First-principles data

[r²SCAN+rVV10] pyrite-type Bi2Pt (Pa-3, #205): cell volume = 305.4 Å³, number of formula units Z = 4, volume per atom = 25.45 Å³